Calculated properties

compound, space group, functional, total magnetic moment per atom [μB per atom]
BaYAgSe₃, Cmcm, HSEsol, 0.00
Li₃YN₂, Ia-3, r²SCAN, 0.00